We ran DFT-HSE06 on brownmillerite In₂Sr₂O₅ and found that its lattice thermal conductivity along the most conductive direction at 300 K from the Boltzmann transport equation with HSE06 is 2.44 W m⁻¹ K⁻¹.